r2SCAN+U run on Ca3Mn2Si4O14 (C2/c) finished: closest Si–O contact distance = 1.60 Å, closest Mn–O contact distance = 1.86 Å, closest Ca–O contact distance = 2.29 Å
r2SCAN+rVV10 run on C11H10N2O2 (Cc) finished: closest C–H contact distance = 1.08 Å, closest C–N contact distance = 1.33 Å, closest C–O contact distance = 1.35 Å
r2SCAN+rVV10 run on RbNa2ScCl6 (C2) finished: closest Sc–Cl contact distance = 2.50 Å, closest Na–Cl contact distance = 2.75 Å, closest Rb–Cl contact distance = 3.28 Å
DFT-r2SCAN run on Fe2Pt (C2/m) finished: closest Fe–Pt contact distance = 2.61 Å
DFT-r2SCAN run on LaRhPtP (P4/nmm) finished: closest Rh–P contact distance = 2.38 Å, closest Pt–P contact distance = 2.44 Å, closest La–Pt contact distance = 3.02 Å
r2SCAN+rVV10 run on gallium(III) telluride (Ga2Te3) (P2_1/c) finished: closest Ga–Te contact distance = 2.56 Å
r2SCAN+rVV10 run on Tl3SmBi2Se6 (C2/m) finished: closest Sm–Se contact distance = 2.93 Å, closest Bi–Se contact distance = 2.94 Å, closest Tl–Se contact distance = 3.26 Å
r2SCAN+U run on Lu2CuB4O10 (P2_1/c) finished: closest B–O contact distance = 1.41 Å, closest Cu–O contact distance = 1.93 Å, closest Lu–O contact distance = 2.17 Å
r2SCAN+rVV10 run on Cs2CeHo2Se6 (C2/m) finished: closest Ho–Se contact distance = 2.85 Å, closest Ce–Se contact distance = 2.86 Å, closest Cs–Se contact distance = 3.58 Å
DFT-r2SCAN run on PdPtCuGe (F-43m) finished: closest Pd–Cu contact distance = 2.63 Å, closest Pd–Ge contact distance = 2.63 Å, closest Pt–Cu contact distance = 2.63 Å
DFT-r2SCAN run on Mg4IrPtSn2 (P-6m2) finished: closest Ir–Sn contact distance = 2.64 Å, closest Pt–Sn contact distance = 2.64 Å, closest Mg–Ir contact distance = 2.76 Å, closest Mg–Pt contact distance = 2.84 Å
DFT-r2SCAN run on MgZrRuRh (F-43m) finished: closest Mg–Rh contact distance = 2.75 Å, closest Mg–Ru contact distance = 2.75 Å, closest Zr–Ru contact distance = 2.75 Å
r2SCAN+U run on Cr3O8 (Pnnm) finished: closest Cr–O contact distance = 1.55 Å
r2SCAN+U run on Sr2LuFeO6 (Fm-3m) finished: closest Fe–O contact distance = 1.85 Å, closest Lu–O contact distance = 2.13 Å, closest Sr–O contact distance = 2.82 Å
DFT-r2SCAN run on Na6FeH8 (Fm-3m) finished: closest Fe–H contact distance = 1.67 Å, closest Na–H contact distance = 2.26 Å
r2SCAN+rVV10 run on Cs3CaGe2Cl9 (P-3m1) finished: closest Ge–Cl contact distance = 2.62 Å, closest Ca–Cl contact distance = 2.68 Å, closest Cs–Cl contact distance = 3.73 Å
r2SCAN+U run on FeGa2VO6 (C2/c) finished: closest Ga–O contact distance = 1.84 Å, closest V–O contact distance = 1.84 Å, closest Fe–O contact distance = 2.11 Å
DFT-r2SCAN run on Hf2VRu5B2 (P4/mbm) finished: closest Ru–B contact distance = 2.21 Å, closest V–Ru contact distance = 2.58 Å, closest Hf–B contact distance = 2.64 Å
r2SCAN+U run on BaMnTcO6 (P312) finished: closest Mn–O contact distance = 1.90 Å, closest Tc–O contact distance = 1.91 Å, closest Ba–O contact distance = 2.70 Å
DFT-r2SCAN run on Li2HgZnF8 (C2/m) finished: closest Zn–F contact distance = 1.88 Å, closest Li–F contact distance = 1.90 Å, closest Hg–F contact distance = 2.01 Å
DFT-r2SCAN run on CaNi2Sb2 (C2/m) finished: closest Ni–Sb contact distance = 2.48 Å, closest Ca–Sb contact distance = 3.24 Å
r2SCAN+rVV10 run on Na3ZnIn3Cl8 (R-3m) finished: closest Zn–Cl contact distance = 2.49 Å, closest Na–Cl contact distance = 2.75 Å, closest In–Cl contact distance = 3.14 Å
DFT-r2SCAN run on CuInHfSe4 (Imma) finished: closest Cu–Se contact distance = 2.41 Å, closest Hf–Se contact distance = 2.68 Å, closest In–Se contact distance = 2.71 Å
DFT-r2SCAN run on Ca3Cu7Ga2 (R-3m) finished: closest Cu–Ga contact distance = 2.50 Å, shortest Cu–Cu distance = 2.58 Å, closest Ca–Cu contact distance = 3.03 Å, closest Ca–Ga contact distance = 3.04 Å